Simulation summary

Cu2MgSiTe4 in I-42m | DFT (r2SCAN) (remark: signs depend on the cell's orientation) | second-harmonic coefficient (d14) -109 pm/V
CsZnAs in Cmcm | hybrid DFT (HSE06) | density 4.835 g/cm³ | mean distance to the nearest neighbour 2.932 Å | mean distance from As to its 3 nearest neighbours 2.472 Å
NaGaGeO4 in I-4 | SevenNet-l3i5 (machine-learned potential) (remark: without LO-TO splitting) | top optical phonon 785 cm⁻¹
Ti3GaC2 MAX phase, Vac_Ti^{0} defect, under Ti-rich growth conditions, lattice site 4f (1/3, 2/3, 0.13) | DFT (r2SCAN) | unrelaxed formation energy 6.07 eV | change of net moment 0.0 μB
Sr2Zn3 in P-3m1 | DFT (r2SCAN) | resistivity from phonons at 300 K (in the basal plane) 19.43 μΩ cm | resistivity from phonons at 300 K (along c) 44.24 μΩ cm | electron-phonon coupling constant λ 0.436 | electrons' mean free path at 300 K 7.141 nm
β-SrCN2 in R-3m, Ba_Sr defect, optimal growth conditions for forming the defect | r2SCAN with HSE06 band edges | formation energy with Fermi level in mid gap 0.29 eV
Al5N4 in P63mc | DFT (r2SCAN) | density 3.13 g/cm³ | energy above competing phases 146 meV/atom | cohesive energy 5.43 eV/atom | states at Fermi level 0.05 per eV per atom
K2CoSe2 in Ibam | r2SCAN+rVV10 | energy above hull 0.0 meV/atom | cohesive energy 3.44 eV/atom | density 3.48 g/cm³
Y2RuCoZn in Imm2 | HSEsol | volume 18.4 Å³ per atom
Co5Al4Ge in P4/mmm | BEEF-vdW | energy of formation -0.48 eV per atom
InGaN (In content 12.5%)/InAlN (In content 12.5%), pseudomorphic on GaN(10−10) | HSE06 with spin–orbit coupling | electron barrier from the first layer into the second 0.823 eV | calculated first layer's gap 2.769 eV | calculated second layer's gap 4.139 eV
Sr4PdIr2O9 in P1 | DFT (r2SCAN) | mean Bader charge (Sr) 1.63 e | mean Bader charge (Pd) 0.74 e | mean Bader charge (Ir) 1.62 e | mean Bader charge (O) -1.16 e
Tl2Ag2ZrS4 in C2/m | DFT (r2SCAN) | energy above hull 38 meV/atom | cohesive energy 3.84 eV/atom | density 6.72 g/cm³ | formation energy with spin-orbit coupling -0.757 eV/atom
Co19Ge12 in P1 | DFT (r2SCAN) | magnetisation 0.27 T | spin polarisation at Fermi level -16 %
a-InTe4 | r2SCAN+rVV10 (remark: a learned potential made the glass; its conductivities tend to be high) | Cahill-Pohl minimum thermal conductivity at 300 K 0.24 W/(m K) | Cahill-Pohl minimum thermal conductivity at high temperature 0.24 W/(m K) | longitudinal speed of sound 2.26 km/s | transverse speed of sound 1.21 km/s
Co2Mn3Cr(PO4)6 in P1 | r2SCAN+U | bulk over shear modulus 2.86 | longitudinal sound speed 7.80 km/s | transverse sound speed 3.81 km/s | mean sound speed 4.28 km/s | Debye temperature 562 K | minimum lattice thermal conductivity 1.7 W/(m K)